- CdMg2Te3 [Cc, No. 9], n-type conduction: r2SCAN + spin-orbit coupling max. power factor/τ (Seebeck magnitude ≥ 100 μV/K, T = 600 K) 4.5 ×10¹⁰ W/(m K² s), max. power factor/τ (Seebeck magnitude ≥ 100 μV/K, T = 900 K) 9.2 ×10¹⁰ W/(m K² s)
- K3BAs2 [C2/c], holes: HSE06 + spin-orbit coupling largest ratio of power factor to scattering time at 300 K 5.2 ×10¹⁰ W/(m K² s), largest ratio of power factor to scattering time at 600 K 14 ×10¹⁰ W/(m K² s), largest ratio of power factor to scattering time at 900 K 22 ×10¹⁰ W/(m K² s)
- Ti3La2O9 [C2/m, No. 12], n-type conduction: HSE06 + spin-orbit coupling largest ratio of power factor to scattering time at 300 K 8.3 ×10¹⁰ W/(m K² s), largest ratio of power factor to scattering time at 600 K 22 ×10¹⁰ W/(m K² s), largest ratio of power factor to scattering time at 900 K 34 ×10¹⁰ W/(m K² s)
- VCu3SeS3 [R3m, No. 160], holes in the valence band: HSE06 + spin-orbit coupling largest ratio of power factor to scattering time at 300 K 15 ×10¹⁰ W/(m K² s), largest ratio of power factor to scattering time at 600 K 40 ×10¹⁰ W/(m K² s), largest ratio of power factor to scattering time at 900 K 61 ×10¹⁰ W/(m K² s)
- La4N2S3 [C2/m, No. 12], holes in the valence band: HSE06 + spin-orbit coupling largest ratio of power factor to scattering time at 600 K 25 ×10¹⁰ W/(m K² s), largest ratio of power factor to scattering time at 900 K 34 ×10¹⁰ W/(m K² s)
- Ta2NbO7F [Cmmm], holes: HSE06 + spin-orbit coupling largest ratio of power factor to scattering time at 300 K 16 ×10¹⁰ W/(m K² s), largest ratio of power factor to scattering time at 600 K 30 ×10¹⁰ W/(m K² s), largest ratio of power factor to scattering time at 900 K 44 ×10¹⁰ W/(m K² s)
- ZnBa2B6O12 [P-1, No. 2], n-type conduction: HSE06 + spin-orbit coupling largest ratio of power factor to scattering time at 300 K 3.2 ×10¹⁰ W/(m K² s), largest ratio of power factor to scattering time at 600 K 8.0 ×10¹⁰ W/(m K² s), largest ratio of power factor to scattering time at 900 K 12 ×10¹⁰ W/(m K² s)
- CaBa2B6O12 [R-3c, No. 167], holes in the valence band: HSE06 + spin-orbit coupling largest ratio of power factor to scattering time at 300 K 16 ×10¹⁰ W/(m K² s), largest ratio of power factor to scattering time at 600 K 18 ×10¹⁰ W/(m K² s), largest ratio of power factor to scattering time at 900 K 17 ×10¹⁰ W/(m K² s)